Calculated properties

tetragonal hafnium germanate (HfGeO₄) [P4/nbm] | DFT-r2SCAN (remark: doubtful) | volume of the conventional unit cell (Z = 2) 121.3 Å³
tetragonal Pd8 Rh1 [I4/mmm] | PET-OMat-S (machine-learned potential) | volume of the conventional unit cell (Z = 2) 273.3 Å³
trigonal Al1 Cu3 O6 [P3̄m1] | DFT-r2SCAN | volume of the conventional unit cell (Z = 1) 99.00 Å³
pyrochlore Tl₂Ru₂O₇ | DFT-r2SCAN | volume of the conventional unit cell 1068 Å³ | number of atoms in the cell 88
hexagonal strontium digallide (SrGa₂) [P6/mmm] | PET-OMat-S (machine-learned potential) | volume of the conventional unit cell 79.11 Å³ | number of atoms in the cell 3
trigonal Al2 Ba1 Ge2 O8 [P3̄1c] | DFT-r2SCAN | volume of the conventional unit cell 334.6 Å³ | number of atoms in the cell 26
orthorhombic strontium orthogermanate (Sr₂GeO₄) [Ama2] | DFT-PBEsol | volume of the conventional unit cell (28 atoms) 428.0 Å³
Ag9Al5Cd [R3] | r2SCAN+rVV10 | volume of the conventional unit cell (hexagonal axes) 816.9 Å³ | number of formula units Z 3
Na2Zn3SnP4 [Cm] | DFT-r2SCAN | volume of the conventional unit cell 412.2 Å³ | number of formula units Z 2
rocksalt calcium monosulfide | HSEsol | volume of the conventional unit cell 179.9 Å³ | number of atoms in the cell 8 | volume per atom 22.49 Å³
NiS [P42/mmc] | DFT-PBEsol | volume of the conventional unit cell 61.08 Å³ | number of formula units Z 2 | volume per atom 15.27 Å³
Ca3Mg3FeP4 [P63mc] | DFT-PBE | volume of the conventional unit cell 450.1 Å³ | number of atoms in the cell 22 | volume per atom 20.46 Å³
rhombohedral Hf2 N5 V3 [R3̄m] | DFT-PBEsol | volume of the conventional unit cell (hexagonal axes, 30 atoms) 288.7 Å³ | volume per atom 9.624 Å³
tetragonal Ir8 La1 Lu7 [P4/mmm] | DFT-r2SCAN | volume of the conventional unit cell 304.6 Å³ | number of atoms in the cell 16
hexagonal B4 Nb1 Sc1 [P6/mmm] | DFT-r2SCAN | volume of the conventional unit cell 57.06 Å³ | number of formula units Z 1 | volume per atom 9.510 Å³
trigonal As1 O6 Sb1 Sr1 [P312] | DFT-r2SCAN | volume of the conventional unit cell 121.5 Å³ | number of formula units Z 1
monoclinic Ge1 S1 Se5 Sn2 [Cm] | PBE+D3(BJ) | volume of the conventional unit cell (Z = 2) 431.8 Å³ | volume per atom 23.99 Å³
HfZrTi2O8 [P-1] | DFT-PBEsol | volume of the conventional unit cell 137.1 Å³ | number of atoms in the cell 12
CdZr3C2 [P63/mmc] | PET-OMat-S (machine-learned potential) | volume of the conventional unit cell (12 atoms) 200.5 Å³
HfTi2VCN3 [P4/mmm] | DFT-r2SCAN | volume of the conventional unit cell 80.88 Å³ | number of formula units Z 1
rhombohedral K21 Sb16 Sm5 Th3 [R3] | r2SCAN+rVV10 | volume of the conventional unit cell (hexagonal axes, Z = 3) 5747 Å³ | volume per atom 42.57 Å³
monoclinic In1 Ni2 Sc4 Si4 [C2/m] | DFT-r2SCAN | volume of the conventional unit cell 362.3 Å³ | number of atoms in the cell 22
orthorhombic Fe1 Ti3 [Immm] | r2SCAN+rVV10 | volume of the conventional unit cell (8 atoms) 117.6 Å³ | volume per atom 14.70 Å³
hexagonal Ge1 O4 Si1 [P6₃] | rigid-ion Morse (force field) (remark: doubtful) | volume of the conventional unit cell 226.4 Å³ | number of atoms in the cell 12